DFT (r2SCAN) run on amorphous Co68B22C10 (remark: a learned potential made the glass) finished: harmonic heat capacity (100 K) = 0.216 J/(g K), harmonic heat capacity (150 K) = 0.320 J/(g K), harmonic heat capacity (200 K) = 0.389 J/(g K), harmonic heat capacity (250 K) = 0.436 J/(g K), harmonic heat capacity (300 K) = 0.468 J/(g K), harmonic heat capacity (400 K) = 0.507 J/(g K)
r2SCAN+rVV10 run on amorphous Zn33Sn26In21Ga20 oxide (remark: a learned potential made the glass) finished: harmonic heat capacity (500 K) = 0.487 J/(g K), harmonic heat capacity (600 K) = 0.502 J/(g K)